We ran DFT (r2SCAN) on Zr₂MnZn₁₆ (space group R3m, no. 160) and found that its energy above hull (E_hull) is 15 meV/atom, its atomisation energy per atom is 2.19 eV atom⁻¹, its N(EF) is 0.25 per eV per atom, its bare electronic specific heat coefficient γ is 11.0 mJ/(mol K²) and its ρ is 7.60 g/cm^3.
We ran DFT (r2SCAN) on Cs8Ag2HgO (space group P-1) and found that its energy above hull (E_hull) is 75 meV/atom, its atomisation energy per atom is 1.48 eV atom⁻¹, its N(EF) is 0.27 per eV per atom, its bare electronic specific heat coefficient γ is 7.7 mJ/(mol K²), its ρ is 3.62 g/cm^3 and its formation energy with SOC is -0.278 eV atom⁻¹.